First-principles data

formula, space group, functional, result
Cu2ZnSiSe2Te2, Fmm2, r2SCAN, cell volume (Z = 4) 761.8 Å³
ordered Zn1.5Cd0.5GaPN4, P1, PBEsol, cell volume (16 atoms) 175.7 Å³
Al4PAsSb2, R3m, optB86b-vdW, cell volume (hexagonal axes) 616.9 Å³; number of formula units Z 3
Ni4In, Imma, PBEsol, cell volume (Z = 4) 243.2 Å³